Simulation summary

Calculations on MnCo3 (No. 221) with r2SCAN+SOC yield a total spin moment of 8.98 μB per formula unit.
Calculations on Rb2PuCl6 (No. 186) with r2SCAN+rVV10 yield a total spin moment of 4.00 μB per formula unit.
Calculations on Na3LiF2 (No. 166) with r2SCAN+rVV10 yield a total spin moment of 0.00 μB per formula unit.
Calculations on TcAg2Zn (No. 164) with DFT-r2SCAN (remark: the magnetic order is undecided) yield a total spin moment of 0.00 μB per formula unit.
With MS2, we obtain for TiSiCSn (No. 156) a total spin moment of 0.29 μB per formula unit.
Calculations on GdVO4 (I41/amd) with r2SCAN+U yield a total spin moment of 0.00 μB per formula unit.
With PBE+U, we obtain for RbLiMnF6 (Imma) (remark: another spin order may be lower) a total spin moment of 3.00 μB per formula unit.
With DFT-r2SCAN, we obtain for Bi6SeO12 (No. 148) a total spin moment of 0.00 μB per formula unit.
With DFT-r2SCAN, we obtain for Nb2Fe (Cmmm) a total spin moment of 0.00 μB per formula unit.
Calculations on CsCuF6 (R-3) with DFT-HSE06 yield a total spin moment of 0.00 μB per formula unit.
With DFT (LDA), we obtain for MnFe2Ga (No. 123) a total spin moment of 5.43 μB per formula unit.
With DFT-PBE, we obtain for B2 LaCd a total spin moment of 0.21 μB per formula unit.
With r2SCAN+rVV10, we obtain for Nb10S16F3 (No. 156) a total spin moment of 0.00 μB per formula unit.
Calculations on TiCoSi (P21/m) with DFT-r2SCAN yield a total spin moment of 0.01 μB per formula unit.
Calculations on NbMn2Fe4Ga6 (No. 71) with DFT-r2SCAN yield a total spin moment of 13.06 μB per formula unit.
Calculations on Co9Ag (No. 38) with r2SCAN+rVV10 (remark: another spin order may be lower) yield a total spin moment of 16.29 μB per formula unit.
Calculations on Ti8CN2 (No. 12) with DFT-r2SCAN yield a total spin moment of 0.00 μB per formula unit.
With DFT-PBE, we obtain for Sc3TiVSi5 (Ama2) a total spin moment of 0.00 μB per formula unit.
Calculations on Cs2AgPSe4 (No. 5) with r2SCAN+rVV10 yield a total spin moment of 0.00 μB per formula unit.
With DFT-PBE, we obtain for ZnMn2S4 (Fd-3m) a total spin moment of 4.02 μB per formula unit.
Calculations on cubic perovskite strontium ferrate(IV) (No. 221) with DFT-HSE06 yield a total spin moment of 4.0 μB per formula unit.
With r2SCAN+D4, we obtain for Zr3Te4S2 (No. 156) a total spin moment of 0.00 μB per formula unit.
With DFT-r2SCAN, we obtain for Ta4C3N (No. 194) a total spin moment of 0.00 μB per formula unit.
With PBE+U, we obtain for Fe2VO5 (C2/c) a total spin moment of 0.00 μB per formula unit.